Computed values

Q: What does linear response in r2SCAN give for TaRu7 [P-6m2]?
A: The EPC constant λ calculated with r2SCAN is 0.74.

Q: What does DFT (r2SCAN) give for Gd5Y11O24 [P1, #1]?
A: The ΔEf is -3.82 eV per atom.

Q: What does DFT (r2SCAN) give for BaSr2MoN4 [Pmn21]?
A: The ωLO,max is 849 1/cm.

Q: What does DFT (r2SCAN) give for Ba3Pt2ZrO9 [P63/mmc]?
A: The wavenumber shift per unit pressure of the highest-lying mode is 8.7 cm-1/GPa, the −d ln ω_max/d ln V is 1.48, the minimum phonon Gruneisen parameter with a low-frequency cutoff of 50 cm-1 is -0.3 and the bulk modulus B is 138 GPa.

Task: estimate the r2SCAN+U+rVV10 result for Mn5CrO12 [C2/m, #12] (evaluated at temperature T = 300 K).
Answer: frequency ω at which the normalized cumulative κL of 100 nm grains reaches 50% 173 1/cm and frequency ω at which the normalized cumulative κL of 100 nm grains reaches 90% 344 1/cm

Q: What does r2SCAN+rVV10 give for Sc7IrBr12 [R-3]?
A: The cell volume per atom is 26.8 Å³ per atom.

Q: What does GW (G0W0 from r2SCAN) give for zinc(II) iodide [R-3m, #166]?
A: The calculated min. direct gap is 3.476 eV.
When ZnI2 (I41/acd) is measured, the band gap is 4.75 eV.

Q: What does r2SCAN + spin-orbit coupling give for electrons in Sr3Al2Si2 [Immm, #71] (remark: The undoped crystal's own electrons and holes change the coefficient by 10 μV/K or more up to 10²¹ per cm³ at 300 K, up to 10²¹ at 600 K and up to 10²¹ at 900 K, and the second set's often at heavier doping and lower temperature too. Those values hang on the overlap, and on giving electrons and holes the same relaxation time. r2SCAN can close a real gap. HSE06 gives these bands no gap)?
A: The Seebeck coefficient (1e+18 cm⁻³ doping, 600 K) is -5 uV/K, the Seebeck coefficient (1e+19 cm⁻³ doping, 600 K) is -5 uV/K, the Seebeck coefficient (1e+20 cm⁻³ doping, 600 K) is -5 uV/K and the Seebeck coefficient (1e+21 cm⁻³ doping, 600 K) is -3 uV/K.

Q: What does DFT (r2SCAN) give for Mn2Fe5Al [P4/mmm]?
A: The net magnetic moment μ is 1.36 μB/atom.

Task: estimate the r2SCAN+U result for NaMoP2O7 [P21/c] (remark: Some of its fitted couplings may be false, so none of these values can be relied on).
Answer: average spin moment per Mo atom including induced moments 3 μ_B

Q: What does HSE06 with r2SCAN's spin-orbit shift give for HfSe3/MoSi2N4 bilayer?
A: The calculated band gap of MoSi2N4 is 2.40 eV and the calculated band gap of HfSe3 is 1.05 eV.

Q: What does r2SCAN+rVV10 give for BaAuSe3 [P21/m, #11]?
A: The unscreened Drude plasma frequency ħω_p is 3.05 eV, the unscreened plasma energy (minimum over polarisation directions) is 0.19 eV, the position of the lowest plasmon resonance is 2.26 eV, the onset of interband transitions is 0.44 eV, the optical transparency window width ΔE above the plasmon is 0.00 eV and the opaque-surface solar absorptance α_sol is 63 %.

Task: estimate the r2SCAN + spin-orbit coupling result for holes in Ca2MgAs2 [Cmc21, #36].
Answer: Seebeck coefficient (1e+18 cm⁻³ doping, 900 K) 672 uV/K, Seebeck coefficient (1e+19 cm⁻³ doping, 900 K) 475 uV/K, Seebeck coefficient (1e+20 cm⁻³ doping, 900 K) 284 uV/K and Seebeck coefficient (1e+21 cm⁻³ doping, 900 K) 128 uV/K

Q: What does DFT (r2SCAN) give for MnIr7 [Fm-3m, #225]?
A: The net magnetic moment μ is 0.00 μB/atom.

Q: What does DFT (r2SCAN) give for Na3VOS3 [Cmc21, #36] (remark: signs depend on the cell's orientation)?
A: The piezoelectric constant d15 is 4.4 pC/N, the piezoelectric constant d24 is 10.4 pC/N, the piezoelectric constant d31 is 2.9 pC/N, the piezoelectric constant d32 is 2.7 pC/N and the piezoelectric constant d33 is -6.3 pC/N.

Task: estimate the r2SCAN+U result for AgMn(PO4)2 [C2/m, #12].
Answer: m*h (12° off [101]) 0.88 m_0, b-axis hole effective mass 1.8 m_0 and m*h (4° off [10−1]) 2.8 m_0